Simulation summary

When Cs$_{5}$Nb$_{2}$S$_{4}$Cl$_{9}$ (Immm, #71) is calculated with r2SCAN+rVV10, the conventional cell volume is 1204 Å³ and the number of formula units Z is 2.
We ran DFT-r2SCAN on YZrN$_{2}$ (R-3m, #166) and found that its volume of the conventional unit cell (hexagonal axes) is 157.8 Å³ and its number of atoms in the cell is 12.
When MnTcO$_{4}$F (C2/m, #12) is calculated with r2SCAN+U, the volume of the conventional unit cell (28 atoms) is 453.0 Å³.
We ran DFT-PBEsol on LaPb$_{2}$NbO$_{6}$ (Pmm2, #25) and found that its unit cell volume (10 atoms) is 171.5 Å³ and its volume per atom is 17.15 Å³.
We ran DFT-r2SCAN on Ge3Si (P3m1) and found that its unit-cell volume is 88.13 Å³ and its number of formula units Z is 1.
When Cu$_{2}$OCl$_{2}$ (I4$_{1}$/amd, #141) is calculated with DFT-PBE, the cell volume V (20 atoms) is 382.8 Å³.
We ran DFT-r2SCAN on Sc$_{4}$Si$_{3}$ (Pnma, #62) and found that its volume of the conventional unit cell is 534.8 Å³ and its number of formula units Z is 4.
We ran DFT-PBE on AgLiTaNbO$_{6}$ (R3, #146) and found that its unit cell volume (hexagonal axes, Z = 3) is 359.1 Å³.